Simulation summary

According to r²SCAN, CrCl2 in Pnnm has a unit cell volume of 139.1 Å³ and a number of formula units Z of 2.
At the r2SCAN+U level, Mn2OF3 in C2/m shows a unit cell volume (48 atoms) of 579.4 Å³.
According to MACE-MPA-0 (machine-learned potential), Hg4S2TeSe in Pm has a unit cell volume of 244.4 Å³ and a number of atoms in the cell of 8.
At the SevenNet-0 (machine-learned potential) level, CaZnO2 in P3m1 shows a unit cell volume of 60.62 Å³ and a number of atoms in the cell of 4.
At the r2SCAN+rVV10 level, Na3SbSe3 in P213 shows a unit cell volume of 710.6 Å³ and a number of atoms in the cell of 28.
At the r²SCAN level, Ta4MoC4 in P3m1 shows a unit cell volume (Z = 1) of 106.3 Å³.
According to r²SCAN, LiMo2Al2B2 in Cmmm has a unit cell volume of 168.8 Å³ and a number of atoms in the cell of 14.
According to HSE06, Ni10HgAu in C2/m (remark: doubtful) has a unit cell volume (24 atoms) of 302.4 Å³.
According to PBEsol, YFe2Al10 in Cmcm has a unit cell volume (Z = 4) of 793.0 Å³ and a volume per atom of 15.25 Å³.
At the vdW-DF3-opt2 level, In2GaN3 in Imm2 shows a unit cell volume of 171.5 Å³, a number of formula units Z of 2 and a volume per atom of 14.29 Å³.
At the r2SCAN+U level, Li2Fe3SbO8 in P63mc shows a unit cell volume (28 atoms) of 294.0 Å³ and a volume per atom of 10.50 Å³.
At the r2SCAN+rVV10 level, TiOF2 in C2 shows a unit cell volume (16 atoms) of 197.6 Å³ and a volume per atom of 12.35 Å³.
At the MACE-MPA-0 (machine-learned potential) level, ScGa2AlN4 in Ama2 shows a unit cell volume (32 atoms) of 384.3 Å³ and a volume per atom of 12.01 Å³.
According to r²SCAN, MgPdO3 in P6322 has a unit cell volume (Z = 2) of 111.5 Å³.
At the MACE-MPA-0 (machine-learned potential) level, PdNiSi2 in Pmc21 shows a unit cell volume of 107.1 Å³ and a number of formula units Z of 2.
At the MACE-MPA-0 (machine-learned potential) level, Mg2GeSiO6 in Cc shows a unit cell volume of 439.1 Å³ and a number of atoms in the cell of 40.
According to PBEsol, SrMgAg in I4/mmm has a unit cell volume of 331.3 Å³ and a number of formula units Z of 4.
According to r2SCAN50+SOC, SnGeSi6 in Pm has a unit cell volume of 172.1 Å³, a number of formula units Z of 1 and a volume per atom of 21.51 Å³.
At the r²SCAN level, MgMo2S4 in P-1 shows a unit cell volume (14 atoms) of 243.7 Å³.
According to PET-MAD-S 1.6 (machine-learned potential), Hg3Cu7 in C2/m has a unit cell volume (20 atoms) of 285.8 Å³ and a volume per atom of 14.29 Å³.
At the PET-MAD-S 1.6 (machine-learned potential) level, stumpflite (PtSb) shows a unit cell volume (4 atoms) of 83.65 Å³.
At the B3PW91 level, Na3MnH6 in R-3 shows a unit cell volume (hexagonal axes) of 326.5 Å³, a number of atoms in the cell of 30 and a volume per atom of 10.88 Å³.
According to r²SCAN, In4Al3P4As3 in R3m has a unit cell volume (hexagonal axes) of 1028 Å³ and a number of formula units Z of 3.
According to HSE06, Ga2InNSb2 in Imm2 has a unit cell volume of 280.8 Å³, a number of formula units Z of 2 and a volume per atom of 23.40 Å³.
At the r2SCAN+rVV10 level, Rb2SiF6 in Fm-3m shows a unit cell volume of 571.0 Å³ and a number of atoms in the cell of 36.
According to PBEsol, Zn2STe in R3m has a unit cell volume (hexagonal axes) of 281.1 Å³, a number of formula units Z of 3 and a volume per atom of 23.43 Å³.
At the PBE+D3(BJ) level, MnReS4 in P-1 shows a unit cell volume (12 atoms) of 202.0 Å³ and a volume per atom of 16.83 Å³.
At the r2SCAN+rVV10 level, BaTaO2F3 in P21 shows a unit cell volume (Z = 2) of 205.9 Å³.
At the PBE level, zinc-blende CuO shows a unit cell volume of 93.72 Å³ and a number of atoms in the cell of 8.
At the r²SCAN level, Ca2FeIrO6 double perovskite shows a unit cell volume (Z = 2) of 226.6 Å³.
According to r²SCAN, Mg2Rh in C2/m has a unit cell volume of 101.0 Å³ and a number of formula units Z of 2.
According to r2SCAN+U, CrThI4Br2 in C2/c has a unit cell volume of 1332 Å³ and a number of formula units Z of 4.